Simulation summary

| Crystal | Symmetry | Case | Theory | Remark | Result |
|---|---|---|---|---|---|
| Fm$\bar{3}$m SrF$_2$ (111)/I4/mcm BaTe$_2$ (112) heterointerface, fit 2 | - | - | r²SCAN+rVV10 with HSE06 band edges | - | valence band offset (SrF$_2$ relative to BaTe$_2$) -6.08 eV; conduction band offset (SrF$_2$ relative to BaTe$_2$) 1.91 eV |
| SiGe (110) with a CoSi$_2$ overlayer | - | - | r2SCAN meta-GGA | - | interface energy 1.14 J/m^2 |
| langasite Ba$_3$Fe$_3$TaSi$_2$O$_{14}$ | - | - | r²SCAN+U and HSE06 | signs depend on the cell's orientation | piezoelectric polarisation per unit strain, e$_{11}$ -0.44 C/m²; piezoelectric polarisation per unit strain, e$_{14}$ 0.01 C/m² |
| monoclinic SrPd$_3$Zn$_9$ | #12 | - | r2SCAN meta-GGA | - | Pd 4d orbital occupancy per atom 9.6; occupied Pd 4d band center relative to the Fermi level -3.45 eV; Zn 3d orbital occupancy per atom 10; occupied Zn 3d band center relative to the Fermi level -7.55 eV |
| TiSnO4 | Cm | at 300 K | r2SCAN meta-GGA | - | median phonon mean free path for heat conduction 44 nm; median v$_g$ of heat-carrying phonons 3.7 km/s; median τ of heat-carrying phonons 9.4 ps |
| orthorhombic Y$_3$IrB$_7$ | #63 | - | r2SCAN meta-GGA | - | ΔE$_f$ -0.7 eV/atom |
| tetragonal LaAgGa$_3$ | #107 | - | r2SCAN meta-GGA | - | imaginary part of the dielectric constant due to interband transitions at 3 eV 17; imaginary part of the dielectric constant due to interband transitions at 5 eV 7.0 |
| trigonal Ca$_2$ScS$_3$ | #164 | - | DFT (PBEsol) | - | ΔE$_f$ -2.1 eV/atom |
| ZnSe | - | Br migration by the interstitial mechanism, zinc-blende, charge -1 | HSE06 hybrid DFT | this method missed its lab check | migration energy for three-dimensional diffusion 0.30 eV |
| rhombohedral Al$_5$As$_3$Sb$_2$ | #160 | neutral Al on the Sb site (Al$_{\mathrm{Sb}}$) (site 2 of 2), 40-atom supercell, referenced to the pure elements | HSE06 hybrid DFT | doubtful: it includes the strain energy of another functional's geometry | defect formation enthalpy ΔH$_f$ 2.6 eV |
| LaGdH2I4 | P-6m2 | - | r²SCAN+rVV10 | - | total magnetic moment per atom 0.0 μ_B/atom |
| orthorhombic SrLaSi$_2$ | #38 | - | r2SCAN meta-GGA | - | strontium site moment 0.05 μ_B; lanthanum site moment 0.13 μ_B |
| Nd-Ni-Al compound NdNi2Al3 | P6/mmm, #191 | - | r2SCAN meta-GGA | - | unscreened Drude plasma frequency ħω_p 4.74 eV; smallest principal Drude plasma energy ħω_p 4.55 eV; lowest volume plasmon energy E$_p$ 15.31 eV; solar energy absorption of an opaque layer 45 %; luminous transmittance of a 10 nm thick film 28 %; spectral extent of optical hyperbolicity 0.00 eV |
| Hg2SnSe4 | I-4 | - | r²SCAN+rVV10 and r²SCAN | - | C16 1.9 GPa |
| cubic trichromium silicide | #223 | - | r²SCAN with spin–orbit coupling | - | μ$_{orb}$ of Cr (spins ∥ [1 $\bar{1}$ $\bar{1}$]) -0.004 μ_B |
| CaCu2O4 | Pmna | - | r2SCAN meta-GGA | - | ΔE$_f$ -1.5 eV/atom |